| crystal | space group | functional | volume of the unit cell (10 atoms) [Å³] |
|---|---|---|---|
| KLiZnTe2 | I-4m2, no. 119 | PET-OMat-S (machine-learned potential) | 294.5 |